crystal  space group  method  solar absorptivity of the opaque material [%]  daylight transmission at 10 nm thickness [%]  interband ε2 averaged over 800–2500 nm
cubic InIrRuZr  #216  DFT-r2SCAN  47  26  25
cubic CsPo2O6  #227  DFT-r2SCAN  74  87  9.8